Calculated properties

r²SCAN run on LaMgCu (Pmma) finished: bare intraband plasma frequency ħω_p = 3.02 eV, lowest bare plasma energy over all polarisations = 2.75 eV, lowest plasmon frequency = 11.22 eV, quasi-static Q_LSPR (−ε1/ε2) at 633 nm = 0.57, percentage of solar radiation absorbed by an opaque slab = 35 %, daylight transmission at 10 nm thickness = 31 %
r²SCAN run on BaIrZn2Sn (P4/mmm) finished: bare intraband plasma frequency ħω_p = 3.33 eV, lowest plasmon frequency = 12.15 eV, percentage of solar radiation absorbed by an opaque slab = 58 %, daylight transmission at 10 nm thickness = 32 %, hyperbolic window width = 0.00 eV, mean imaginary dielectric constant ε₂ due to interband transitions at wavelengths of 800 to 2500 nm = 8.8